ScO2 (scandium dioxide) (C2/m, No. 12), electrons in the conduction band by r2SCAN+SOC => absolute Seebeck coefficient S(T = 900 K) at doping level N = 1e+18 cm⁻³ -809 uV/K, absolute Seebeck coefficient S(T = 900 K) at doping level N = 1e+19 cm⁻³ -611 uV/K, absolute Seebeck coefficient S(T = 900 K) at doping level N = 1e+20 cm⁻³ -412 uV/K, absolute Seebeck coefficient S(T = 900 K) at doping level N = 1e+21 cm⁻³ -218 uV/K
double perovskite Ba2HoSbO6, holes by r2SCAN+SOC => absolute Seebeck coefficient S(T = 900 K) at doping level N = 1e+18 cm⁻³ 848 uV/K, absolute Seebeck coefficient S(T = 900 K) at doping level N = 1e+19 cm⁻³ 649 uV/K, absolute Seebeck coefficient S(T = 900 K) at doping level N = 1e+20 cm⁻³ 451 uV/K, absolute Seebeck coefficient S(T = 900 K) at doping level N = 1e+21 cm⁻³ 252 uV/K
Mo2Te3Se (P3m1, No. 156), electrons in the conduction band by HSE06+SOC => absolute Seebeck coefficient S(T = 900 K) at doping level N = 1e+18 cm⁻³ -480 uV/K, absolute Seebeck coefficient S(T = 900 K) at doping level N = 1e+19 cm⁻³ -503 uV/K, absolute Seebeck coefficient S(T = 900 K) at doping level N = 1e+20 cm⁻³ -313 uV/K, absolute Seebeck coefficient S(T = 900 K) at doping level N = 1e+21 cm⁻³ -134 uV/K
rock-salt SnTe (Fm-3m), electrons by HSE06+SOC => absolute Seebeck coefficient S(T = 900 K) at doping level N = 1e+18 cm⁻³ 53 uV/K, absolute Seebeck coefficient S(T = 900 K) at doping level N = 1e+19 cm⁻³ -26 uV/K, absolute Seebeck coefficient S(T = 900 K) at doping level N = 1e+20 cm⁻³ -238 uV/K, absolute Seebeck coefficient S(T = 900 K) at doping level N = 1e+21 cm⁻³ -147 uV/K